DFT (PBEsol) gives foordite (Nb2SnO6) a volume of the conventional unit cell of 462.9 Å³ and a number of atoms in the cell of 36.